Computed values

* Co1 Cu1 Fe2 in #10, +2.4% biaxial strain parallel to (001): GGA-PBEsol density of states within about 0.2 eV of the Fermi level 0.935 states/eV per atom, mean Fermi velocity 2.807 10⁵ m/s, spin polarisation near the Fermi level -58.99 %, largest spin moment on one atom 2.577 μB
* NaLaVO4 in I4mm, +1.8% shear strain between [001] and [100]: GGA-PBE density of states within about 0.2 eV of the Fermi level 0.505 states/eV per atom, spin polarisation near the Fermi level 86.89 %, largest spin moment on one atom 0.703 μB, energy relative to the unstrained cell 0.721 meV/atom, shear stress 1.026 GPa
* A15 trivanadium silicide: LAK density of states within about 0.2 eV of the Fermi level 1.333 states/eV per atom
* fluorite-type NbH2 in Fm-3m, +1.2% uniaxial strain along [001]: RPBE density of states within about 0.2 eV of the Fermi level 0.329 states/eV per atom, mean Fermi velocity 5.452 10⁵ m/s, Drude plasma energy (mean over directions) 5.995 eV, Drude plasma energy (in the basal plane) 5.911 eV, Drude plasma energy (along c) 6.162 eV, resistivity times mean free path, ρλ (mean over directions) 8.073 10⁻¹⁶ Ω m²
* Nb1 Pt1 Se2 Te2 in #10: PW91 density of states within about 0.2 eV of the Fermi level 0.703 states/eV per atom
* C1 Ti1 Zr1 in #160: r²SCAN density of states within about 0.2 eV of the Fermi level 0.572 states/eV per atom, mean Fermi velocity 3.240 10⁵ m/s, Drude plasma energy (mean over directions) 3.638 eV, Drude plasma energy (in the basal plane) 3.961 eV, Drude plasma energy (along c) 2.883 eV, resistivity times mean free path, ρλ (mean over directions) 14.05 10⁻¹⁶ Ω m²
* gamma-VH2 in Fm-3m: PW91 density of states within about 0.2 eV of the Fermi level 0.485 states/eV per atom, mean Fermi velocity 3.356 10⁵ m/s
* beta-brass (CuZn) in #221: GGA-PBEsol density of states within about 0.2 eV of the Fermi level 0.245 states/eV per atom, Drude plasma energy (mean over directions) 9.775 eV, resistivity times mean free path, ρλ (mean over directions) 7.006 10⁻¹⁶ Ω m²
* Pd2Ni3 in Immm, (001) surface, 6.8 Å film: GGA-PBEsol density of states within about 0.2 eV of the Fermi level 1.821 states/eV per atom, spin polarisation near the Fermi level -78.86 %, largest spin moment on one atom 0.800 μB
* half-Heusler MgNiSb: GGA-PBEsol density of states within about 0.2 eV of the Fermi level 0.471 states/eV per atom, mean Fermi velocity 6.869 10⁵ m/s, shear modulus (Hill average) 48.28 GPa, Young's modulus (Hill average) 123.5 GPa, elastic constant C11 160.1 GPa, elastic constant C12 59.61 GPa
* tetragonal diplatinum silicide, uniaxial strain ∥ [100]: +2.25%: vdW-DF-C09 density of states within about 0.2 eV of the Fermi level 0.257 states/eV per atom, mean Fermi velocity 10.35 10⁵ m/s, energy relative to the unstrained cell 3.487 meV/atom, uniaxial stress, positive in tension 2.955 GPa
* Cu2 Ni1 Sn1 in #225: r²SCAN+rVV10 density of states within about 0.2 eV of the Fermi level 0.399 states/eV per atom, mean Fermi velocity 8.018 10⁵ m/s
* titanium monoaluminide in #164: GGA-PBEsol density of states within about 0.2 eV of the Fermi level 0.756 states/eV per atom, mean Fermi velocity 3.699 10⁵ m/s, Drude plasma energy (mean over directions) 4.372 eV, Drude plasma energy (in the basal plane) 5.035 eV, Drude plasma energy (along c) 2.576 eV, resistivity times mean free path, ρλ (mean over directions) 11.02 10⁻¹⁶ Ω m²
* beta-cobalt monoaluminide, +0.75% biaxial strain parallel to (111): GGA-PBEsol density of states within about 0.2 eV of the Fermi level 0.430 states/eV per atom, mean Fermi velocity 3.158 10⁵ m/s, Drude plasma energy (mean over directions) 4.008 eV, Drude plasma energy (in the basal plane) 3.994 eV, Drude plasma energy (along c) 4.037 eV, resistivity times mean free path, ρλ (mean over directions) 16.83 10⁻¹⁶ Ω m²
* CrB-type NbB in Cmcm: r²SCAN density of states within about 0.2 eV of the Fermi level 0.224 states/eV per atom, mean Fermi velocity 6.160 10⁵ m/s, Drude plasma energy (mean over directions) 4.930 eV, resistivity times mean free path, ρλ (mean over directions) 14.12 10⁻¹⁶ Ω m²
* A15 V3Sb: GGA-PBE (remark: doubtful) density of states within about 0.2 eV of the Fermi level 0.562 states/eV per atom
* tetragonal WSi2 in I4/mmm, (001) surface, 11.7 Å film: AM05 density of states within about 0.2 eV of the Fermi level 0.513 states/eV per atom
* Hf1 N4 Nb3 in #187: r²SCAN density of states within about 0.2 eV of the Fermi level 0.191 states/eV per atom, shear modulus (Hill average) 196.6 GPa, Young's modulus (Hill average) 488.5 GPa, elastic constant C11 597.7 GPa, elastic constant C12 196.5 GPa, elastic constant C13 152.1 GPa
* rhombohedral nickel subselenide: GGA-PBE density of states within about 0.2 eV of the Fermi level 0.444 states/eV per atom
* B2 CoGa in #221: RPBE density of states within about 0.2 eV of the Fermi level 0.644 states/eV per atom, mean Fermi velocity 2.453 10⁵ m/s, Drude plasma energy (mean over directions) 3.981 eV, resistivity times mean free path, ρλ (mean over directions) 14.68 10⁻¹⁶ Ω m²
* HfVN2 in R3m: GGA-PBEsol density of states within about 0.2 eV of the Fermi level 0.652 states/eV per atom, mean Fermi velocity 2.620 10⁵ m/s, spin polarisation near the Fermi level 45.95 %, shear modulus (Hill average) 70.33 GPa, Young's modulus (Hill average) 188.8 GPa, elastic constant C11 299.6 GPa
* scandium monoselenide in #225, same cell size and shape as LaSe: r²SCAN+rVV10 density of states within about 0.2 eV of the Fermi level 1.058 states/eV per atom, mean Fermi velocity 4.158 10⁵ m/s
* hcp iridium in #194, (10-10) slab, film thickness 9.4 Å: vdW-DF-C09 density of states within about 0.2 eV of the Fermi level 1.161 states/eV per atom
* K1 S3 Ta1 in #221: r²SCAN density of states within about 0.2 eV of the Fermi level 0.294 states/eV per atom
* BaAlSi in P-6m2, on the lattice of BaAlGe: RPBE density of states within about 0.2 eV of the Fermi level 0.544 states/eV per atom, mean Fermi velocity 4.308 10⁵ m/s
* face-centered cubic metallic lead: GGA-PBEsol density of states within about 0.2 eV of the Fermi level 0.493 states/eV per atom, mean Fermi velocity 14.25 10⁵ m/s, shear modulus (Hill average) 12.37 GPa, Young's modulus (Hill average) 34.14 GPa, elastic constant C11 55.37 GPa, elastic constant C12 43.15 GPa [observed: shear modulus 5.4 GPa (polycrystal, rolled), Young's modulus 16 GPa, C11 46.6 GPa (single crystal, 293 K, ultrasonic), C12 42.3 GPa (single crystal, 298 K, adiabatic)]
* L12 LaPd3 in #221, -1.2% biaxial strain parallel to (001): GGA-PBEsol (remark: doubtful) density of states within about 0.2 eV of the Fermi level 0.245 states/eV per atom
* W3Nb2 in R-3m: GGA-PBE density of states within about 0.2 eV of the Fermi level 0.467 states/eV per atom
* L12 Pt3Sn, ε_biax = +2% in the (001) plane, all other strains zero: GGA-PBEsol density of states within about 0.2 eV of the Fermi level 0.297 states/eV per atom, mean Fermi velocity 3.084 10⁵ m/s, Drude plasma energy (mean over directions) 2.209 eV, Drude plasma energy (in the basal plane) 2.114 eV, Drude plasma energy (along c) 2.388 eV, resistivity times mean free path, ρλ (mean over directions) 33.93 10⁻¹⁶ Ω m²
* Al1 Nb1 Ru2 in #123: GGA-PBEsol density of states within about 0.2 eV of the Fermi level 0.298 states/eV per atom, mean Fermi velocity 4.621 10⁵ m/s, shear modulus (Hill average) 115.9 GPa, Young's modulus (Hill average) 299.3 GPa, elastic constant C11 385.6 GPa, elastic constant C12 162.6 GPa
* hcp potassium metal in #194: PBE+D4 (remark: doubtful: the cell may not be fully relaxed) density of states within about 0.2 eV of the Fermi level 0.752 states/eV per atom, mean Fermi velocity 7.889 10⁵ m/s, Drude plasma energy (mean over directions) 4.195 eV, Drude plasma energy (in the basal plane) 4.197 eV, Drude plasma energy (along c) 4.192 eV, resistivity times mean free path, ρλ (mean over directions) 22.05 10⁻¹⁶ Ω m² [observed: K (Im-3m): plasma energy 3.94 eV (from optical plasma edge, core polarisation neglected); K (bcc, Im-3m): plasma energy 3.72 eV (optical)]
* NaCl-type yttrium monosulphide, at a pressure of 1 GPa: GGA-PBE density of states within about 0.2 eV of the Fermi level 0.441 states/eV per atom, mean Fermi velocity 9.071 10⁵ m/s